Calculated properties

| Crystal | Symmetry | Theory | Conventional cell volume (hexagonal axes) [Å³] | Number of atoms in the cell | Volume per atom [Å³] |
|---|---|---|---|---|---|
| KZrTe2 | R3m | LDA | 346.6 | 12 | 28.88 |